Simulation summary

Ni3Pt4 (space group R3, #146); r²SCAN; ρ: 16.7 g/cm^3
SrMn2Ge (space group P4/nmm, #129); r²SCAN; ρ: 5.11 g/cm^3; formation energy with respect to competing phases: 37 meV/atom; cohesive energy: 3.43 eV atom⁻¹; DOS at the Fermi level: 0.22 per eV per atom
SrPd2Zn3 (space group P6/mmm, #191); r2SCAN+rVV10; ρ: 7.60 g/cm^3; formation energy with respect to competing phases: -16 meV/atom; cohesive energy: 3.18 eV atom⁻¹; DOS at the Fermi level: 0.42 per eV per atom
ordered Sn0.25Ge0.5Si0.25 (space group C2/c, #15); r²SCAN; ρ: 4.90 g/cm^3; formation energy with respect to competing phases: 77 meV/atom; cohesive energy: 3.84 eV atom⁻¹